When Mg8Ca3BaN8 (space group P-3m1, #164) is calculated with r2SCAN meta-GGA, the formation energy is -0.9 eV per atom.
We ran r2SCAN meta-GGA on W2Si3 (space group C2/m, #12) and found that its formation energy is 0.2 eV per atom.
We ran r2SCAN meta-GGA on GaCu3S4 (space group I-42m, #121) and found that its formation energy is -0.5 eV per atom.
We ran r2SCAN meta-GGA on CaPdZnAl (space group R3m) and found that its formation energy is -0.6 eV per atom.
When Al2Ti5W (space group P-4m2, #115) is calculated with HSE06 hybrid DFT (remark: doubtful), the formation energy is -0.2 eV per atom.
When YSiGe (space group P6/mmm) (3 + 3 superlattice) is calculated with r2SCAN+D3(BJ)+SOC, the formation energy is -0.5 eV per atom.
We ran r2SCAN meta-GGA on PtPdRhSc (space group Pmmm, #47) and found that its formation energy is -0.9 eV per atom.
We ran SevenNet-l3i5 (machine-learned potential) on Zr3P4 (space group I-43d, #220) and found that its formation energy is -1.1 eV per atom.